First-principles data

niobium vanadium nitride (NbVN2) (space group #59) by MACE-MPA-0 (machine-learned potential) → unit cell volume (Z = 2) 78.12 Å³
calcium gallium arsenide (CaGa2As2) (space group #166) by PET-OMat-S (machine-learned potential) → unit cell volume (hexagonal axes, 15 atoms) 355.8 Å³
intermetallic V5Ru3 (space group #123) by r²SCAN+SOC → unit cell volume 105.9 Å³, number of formula units Z 1
lanthanum copper technetium oxide (La2CuTcO6) (space group #14) by r²SCAN+U → unit cell volume 253.8 Å³, number of atoms in the cell 20
intermetallic ScRhPd8 (space group #38) by PBE → unit cell volume 310.6 Å³, number of atoms in the cell 20
1T-HfS2 (space group P-3m1) by LDA → unit cell volume 62.17 Å³, number of formula units Z 1
calcium manganese fluoride (CaMnF4) (space group #125) by r²SCAN+U → unit cell volume (12 atoms) 154.0 Å³
intermetallic Mg3Ti4Al (space group #123) by HSE06 → unit cell volume 142.8 Å³, number of atoms in the cell 8, volume per atom 17.85 Å³